At the r2SCAN shifted to the HSE06 gap level, RuHgF₆ (No. 2) shows a calculated absorption onset energy minus bandgap of 0.06 eV, a photon energy at which the direct absorption coefficient reaches 10 μm⁻¹ of 2.45 eV, a direct-transition absorption coefficient α(589 nm) of 2.9 per μm and an ideal solar cell efficiency η (thickness L = 0.5 μm, direct absorption) of 15.8 %. At the r2SCAN shifted to the HSE06 gap with spin–orbit coupling level, AlReGe (No. 107) shows a calculated absorption onset energy minus bandgap of 0.44 eV, a photon energy at which the direct absorption coefficient reaches 10 μm⁻¹ of 1.98 eV, a direct-transition absorption coefficient α(589 nm) of 11 per μm and an ideal solar cell efficiency η (thickness L = 0.5 μm, direct absorption) of 9.8 %. According to r2SCAN shifted to the HSE06 gap, CsK2TcO4 (I-42m) has a calculated absorption onset energy minus bandgap of 0.30 eV, a photon energy at which the direct absorption coefficient reaches 10 μm⁻¹ of 3.06 eV, a direct-transition absorption coefficient α(589 nm) of 0.00 per μm and an ideal solar cell efficiency η (thickness L = 0.5 μm, direct absorption) of 6.0 %. According to r2SCAN+rVV10 shifted to the HSE06 gap, Sr₂Sb₃ (No. 14) has a calculated absorption onset energy minus bandgap of 0.31 eV, a photon energy at which the direct absorption coefficient reaches 10 μm⁻¹ of 0.88 eV, a direct-transition absorption coefficient α(589 nm) of 49 per μm and an ideal solar cell efficiency η (thickness L = 0.5 μm, direct absorption) of 10.7 %. According to r2SCAN shifted to the HSE06 gap with spin–orbit coupling, PbGa2Se2S2 (Cccm) has a calculated absorption onset energy minus bandgap of 0.12 eV, a photon energy at which the direct absorption coefficient reaches 10 μm⁻¹ of 2.83 eV, a direct-transition absorption coefficient α(589 nm) of 0.00 per μm and an ideal solar cell efficiency η (thickness L = 0.5 μm, direct absorption) of 9.8 %. At the r2SCAN+U shifted to the HSE06 gap level, IrNiSr₂O₆ (No. 1) shows a calculated absorption onset energy minus bandgap of 0.04 eV, a photon energy at which the direct absorption coefficient reaches 10 μm⁻¹ of 2.39 eV, a direct-transition absorption coefficient α(589 nm) of 3.1 per μm and an ideal solar cell efficiency η (thickness L = 0.5 μm, direct absorption) of 21.9 %. At the r2SCAN+rVV10 shifted to the HSE06 gap level, Ba3ThSe5S2 (Imm2) shows a calculated absorption onset energy minus bandgap of 0.26 eV, a photon energy at which the direct absorption coefficient reaches 10 μm⁻¹ of 3.71 eV, a direct-transition absorption coefficient α(589 nm) of 0.00 per μm and an ideal solar cell efficiency η (thickness L = 0.5 μm, direct absorption) of 7.4 %. At the r2SCAN shifted to the HSE06 gap with spin–orbit coupling level, InRbPo₂ (No. 140) shows a calculated absorption onset energy minus bandgap of 0.55 eV, a photon energy at which the direct absorption coefficient reaches 10 μm⁻¹ of 1.75 eV, a direct-transition absorption coefficient α(589 nm) of 29 per μm and an ideal solar cell efficiency η (thickness L = 0.5 μm, direct absorption) of 15.8 %.